r²SCAN+rVV10 gives amorphous Zn51Ga49 oxide (remark: a learned potential made the glass) an average Born effective charge of Ga of 2.87 e, an average Born effective charge of O of -1.99 e and an average Born effective charge of Zn of 2.11 e.
r²SCAN+rVV10 gives a-Si-B-O-N (cation ratio Si:B = 83:17, N/(N+O) = 0.26) (remark: a learned potential made the glass) an average Born effective charge of B of 2.18 e, an average Born effective charge of N of -2.01 e, an average Born effective charge of O of -1.71 e and an average Born effective charge of Si of 3.19 e.
r²SCAN+rVV10 predicts that a-Ge–Si–Se (23 at.% Ge, 6 at.% Si and 71 at.% Se) (remark: a learned potential made the glass) has an average Born effective charge of Ge of 2.32 e, an average Born effective charge of Se of -0.94 e and an average Born effective charge of Si of 2.28 e.
r²SCAN+rVV10 gives amorphous Hf83Al17 oxide (remark: a learned potential made the glass) an average Born effective charge of Al of 2.99 e, an average Born effective charge of Hf of 4.95 e and an average Born effective charge of O of -2.41 e.
r²SCAN+rVV10 predicts that amorphous Ge28Se39S33 (remark: a learned potential made the glass) has an average Born effective charge of Ge of 2.41 e, an average Born effective charge of S of -1.21 e and an average Born effective charge of Se of -0.71 e.
r²SCAN+rVV10 gives amorphous Zn69Ga19Sn12 oxide (remark: a learned potential made the glass) an average Born effective charge of Ga of 2.89 e, an average Born effective charge of O of -2.04 e, an average Born effective charge of Sn of 3.97 e and an average Born effective charge of Zn of 2.12 e.
r²SCAN+rVV10 predicts that a-HfLaOx (Hf:La = 63:37) (remark: a learned potential made the glass) has an average Born effective charge of Hf of 4.84 e, an average Born effective charge of La of 4.25 e and an average Born effective charge of O of -2.55 e.
r²SCAN+rVV10 gives a-In-Zn-Sn-O (cation ratio In:Zn:Sn = 61:28:11) (remark: a learned potential made the glass) an average Born effective charge of In of 3.26 e, an average Born effective charge of O of -2.14 e, an average Born effective charge of Sn of 3.96 e and an average Born effective charge of Zn of 2.18 e.
r²SCAN+rVV10 gives a-TaScHfSiOx (Ta:Sc:Hf:Si = 52:26:17:5) (remark: a learned potential made the glass) an average Born effective charge of Hf of 5.18 e, an average Born effective charge of O of -2.44 e, an average Born effective charge of Sc of 3.99 e, an average Born effective charge of Si of 3.76 e and an average Born effective charge of Ta of 5.94 e.
r²SCAN+rVV10 predicts that a-Al-Mg-Y-O-N (cation ratio Al:Mg:Y = 51:29:20, N/(N+O) = 0.11) (remark: a learned potential made the glass) has an average Born effective charge of Al of 2.59 e, an average Born effective charge of Mg of 2.01 e, an average Born effective charge of N of -2.27 e, an average Born effective charge of O of -2.00 e and an average Born effective charge of Y of 3.59 e.
r²SCAN+rVV10 predicts that a-ZrLaSiOx (Zr:La:Si = 70:16:14) (remark: a learned potential made the glass) has an average Born effective charge of La of 4.28 e, an average Born effective charge of O of -2.45 e, an average Born effective charge of Si of 3.54 e and an average Born effective charge of Zr of 5.04 e.
r²SCAN+rVV10 gives a-InZnZrGaOx (In:Zn:Zr:Ga = 47:27:16:10) (remark: a learned potential made the glass) an average Born effective charge of Ga of 2.93 e, an average Born effective charge of In of 3.29 e, an average Born effective charge of O of -2.22 e, an average Born effective charge of Zn of 2.18 e and an average Born effective charge of Zr of 4.96 e.
r²SCAN+rVV10 gives a-Ge–Te–S (15 at.% Ge, 15 at.% Te and 70 at.% S) (remark: a learned potential made the glass) an average Born effective charge of Ge of 2.60 e, an average Born effective charge of S of -0.79 e and an average Born effective charge of Te of 1.07 e.
r²SCAN+rVV10 predicts that a-GaSiWZnOx (Ga:Si:W:Zn = 32:28:20:20) (remark: a learned potential made the glass) has an average Born effective charge of Ga of 3.03 e, an average Born effective charge of O of -1.80 e, an average Born effective charge of Si of 3.37 e, an average Born effective charge of W of 4.79 e and an average Born effective charge of Zn of 2.19 e.
r²SCAN+rVV10 gives amorphous titanium bismuth oxide (Bi/(Ti+Bi) = 0.2) (remark: a learned potential made the glass) an average Born effective charge of Bi of 4.74 e, an average Born effective charge of O of -2.71 e and an average Born effective charge of Ti of 5.25 e.
r²SCAN+rVV10 predicts that amorphous zirconium lanthanum oxide (La/(Zr+La) = 0.22) (remark: a learned potential made the glass) has an average Born effective charge of La of 4.33 e, an average Born effective charge of O of -2.60 e and an average Born effective charge of Zr of 5.09 e.
r²SCAN+rVV10 predicts that a-SiCN (atomic ratio Si:C:N = 57:31:12, ρ = 2.736 g/cm³) (remark: a learned potential made the glass) has an average Born effective charge of C of -2.73 e, an average Born effective charge of N of -3.20 e and an average Born effective charge of Si of 2.16 e.
r²SCAN+rVV10 predicts that amorphous Si81P19 oxide (remark: a learned potential made the glass) has an average Born effective charge of O of -1.57 e, an average Born effective charge of P of 3.40 e and an average Born effective charge of Si of 3.25 e.
r²SCAN+rVV10 predicts that a-Si-La-O-N (cation ratio Si:La = 67:33, N/(N+O) = 0.55) (remark: a learned potential made the glass) has an average Born effective charge of La of 4.05 e, an average Born effective charge of N of -2.55 e, an average Born effective charge of O of -2.23 e and an average Born effective charge of Si of 3.19 e.
r²SCAN+rVV10 predicts that amorphous tantalum aluminum oxide (Al/(Ta+Al) = 0.18) (remark: a learned potential made the glass) has an average Born effective charge of Al of 3.34 e, an average Born effective charge of O of -2.38 e and an average Born effective charge of Ta of 5.99 e.
r²SCAN+rVV10 predicts that a-Ge–Sb–S (31 at.% Ge, 33 at.% Sb and 36 at.% S) (remark: a learned potential made the glass) has an average Born effective charge of Ge of 1.73 e, an average Born effective charge of S of -2.40 e and an average Born effective charge of Sb of 0.96 e.
r²SCAN+rVV10 predicts that amorphous tantalum germanium oxide (Ge/(Ta+Ge) = 0.2) (remark: a learned potential made the glass) has an average Born effective charge of Ge of 3.89 e, an average Born effective charge of O of -2.37 e and an average Born effective charge of Ta of 6.13 e.
r²SCAN+rVV10 predicts that a-SiCaYOx (Si:Ca:Y = 72:17:11) (remark: a learned potential made the glass) has an average Born effective charge of Ca of 2.35 e, an average Born effective charge of O of -1.73 e, an average Born effective charge of Si of 3.18 e and an average Born effective charge of Y of 3.49 e.
r²SCAN+rVV10 gives a-La-Al-Sr-O-N (cation ratio La:Al:Sr = 53:29:18, N/(N+O) = 0.16) (remark: a learned potential made the glass) an average Born effective charge of Al of 2.47 e, an average Born effective charge of La of 3.90 e, an average Born effective charge of N of -2.77 e, an average Born effective charge of O of -2.43 e and an average Born effective charge of Sr of 2.50 e.
r²SCAN+rVV10 predicts that a-SnGaMgOx (Sn:Ga:Mg = 64:27:9) (remark: a learned potential made the glass) has an average Born effective charge of Ga of 3.08 e, an average Born effective charge of Mg of 2.21 e, an average Born effective charge of O of -2.04 e and an average Born effective charge of Sn of 4.05 e.
r²SCAN+rVV10 predicts that a-TaAlLaOx (Ta:Al:La = 63:24:13) (remark: a learned potential made the glass) has an average Born effective charge of Al of 3.14 e, an average Born effective charge of La of 4.37 e, an average Born effective charge of O of -2.28 e and an average Born effective charge of Ta of 5.62 e.
r²SCAN+rVV10 gives a-Si-Al-O-N (cation ratio Si:Al = 93:7, N/(N+O) = 0.61) (remark: a learned potential made the glass) an average Born effective charge of Al of 2.78 e, an average Born effective charge of N of -2.27 e, an average Born effective charge of O of -1.92 e and an average Born effective charge of Si of 3.25 e.
r²SCAN+rVV10 predicts that a-TiGaOx (Ti:Ga = 52:48) (remark: a learned potential made the glass) has an average Born effective charge of Ga of 3.28 e, an average Born effective charge of O of -2.30 e and an average Born effective charge of Ti of 4.77 e.
r²SCAN+rVV10 gives amorphous Hf88Al12 oxynitride with 41% N (remark: a learned potential made the glass) an average Born effective charge of Al of 3.01 e, an average Born effective charge of Hf of 4.82 e, an average Born effective charge of N of -3.21 e and an average Born effective charge of O of -2.62 e.
r²SCAN+rVV10 predicts that amorphous Al80Mg14Zr6 oxide (remark: a learned potential made the glass) has an average Born effective charge of Al of 2.74 e, an average Born effective charge of Mg of 2.03 e, an average Born effective charge of O of -1.87 e and an average Born effective charge of Zr of 4.47 e.
r²SCAN+rVV10 gives a-TiAlHfOx (Ti:Al:Hf = 48:40:12) (remark: a learned potential made the glass) an average Born effective charge of Al of 3.15 e, an average Born effective charge of Hf of 5.11 e, an average Born effective charge of O of -2.31 e and an average Born effective charge of Ti of 4.73 e.
r²SCAN+rVV10 gives a-Sb–P–Te (34 at.% Sb, 14 at.% P and 52 at.% Te) (remark: a learned potential made the glass) an average Born effective charge of P of -0.44 e, an average Born effective charge of Sb of 3.30 e and an average Born effective charge of Te of -2.05 e.